Computed values

1. Ca2Au4Zn3Sn in P-4m2: r²SCAN (remark: metallic, and in good metals electrons carry most of the heat) ratio of bulk to shear moduli (K/G) 5.85, compressional wave velocity 3.17 km/s, transverse elastic wave velocity vt 1.18 km/s, average elastic wave velocity vm 1.34 km/s, Debye temperature 145 K, κ_min 0.41 W/(m K)
2. Mn2VF6 in P4_2/mnm: r²SCAN+U ratio of bulk to shear moduli (K/G) 3.25, compressional wave velocity 5.94 km/s, transverse elastic wave velocity vt 2.77 km/s, average elastic wave velocity vm 3.12 km/s, Debye temperature 396 K, κ_min 1.2 W/(m K)